tetragonal In9GdCa2 (I4/mmm) by DFT-PBEsol => volume of the unit cell 1177 Å³, number of formula units Z 4
Ca2SeSO6 (Pmn21) by DFT-PBE => volume of the unit cell 294.2 Å³, number of atoms in the cell 20